Computed values

compound & space group & theory & result \\
\hline
InAl4SbAs4 & R3m & PET-OMAD-S (machine-learned potential) & unit-cell volume (hexagonal axes, 30 atoms) 753.5 Å³; volume per atom 25.12 Å³ \\
NaTaO2 & P63/mmc & r²SCAN & cell volume V 86.64 Å³; number of formula units Z 2; volume per atom 10.83 Å³ \\
PdCuSn2 & P-3m1 & r²SCAN & unit cell volume (Z = 1) 77.28 Å³ \\
Ta2Mo4RuIr & Pmmm & r²SCAN & unit cell volume 126.7 Å³; number of formula units Z 1; volume per atom 15.83 Å³ \\